Simulation summary

* RbNa2Np2O7 (I4/mmm): DFT-r2SCAN N$_v$ at 300 K 2.4e+21 cm⁻³, energy offset ΔE to the next same-spin valence band 0.00 eV, depth of the opposite-spin valence-band top below the VBM 1.19 eV
* trigonal MoSiGe (P3$_2$12, #153), +1.5% biaxial strain in the (0001) plane: rev-vdW-DF2 strain energy per atom 6.233 meV atom⁻¹, average in-plane stress (tensile positive) 4.410 GPa
* Li6Gd(BO3)3 (P21/c): DFT-r2SCAN convex hull distance ΔE$_{hull}$ 6 meV atom⁻¹, cohesive energy 5.69 eV per atom, ρ$_{calc}$ 3.28 g/cm^3
* orthorhombic Sr$_2$MnCu$_2$N (Cmmm, #65): DFT-r2SCAN magnetization M 0.0 μ_B/atom